Computed values

tetragonal BaAu₈Zn₄ [I4/mmm, #139] / r2SCAN meta-GGA / average Bader volume of Ba: 22.1 Å^3 / average Bader volume of Au: 20.8 Å^3 / average Bader volume of Zn: 12.2 Å^3
orthorhombic C₈H₆Br₂CdN₄ [Cmcm, #63] / r²SCAN+rVV10 / average Bader volume of Cd: 16.1 Å^3 / average Bader volume of C: 11.0 Å^3 / average Bader volume of N: 14.7 Å^3 / average Bader volume of H: 5.2 Å^3 / average Bader volume of Br: 36.1 Å^3
tetragonal Y₂ScPd [P4/mmm, #123] / r2SCAN meta-GGA / average Bader volume of Y: 20.7 Å^3 / average Bader volume of Sc: 28.2 Å^3 / average Bader volume of Pd: 31.1 Å^3
hexagonal DyAuSn [P6₃mc, #186] / r2SCAN meta-GGA / average Bader volume of Dy: 17.4 Å^3 / average Bader volume of Au: 27.3 Å^3 / average Bader volume of Sn: 25.3 Å^3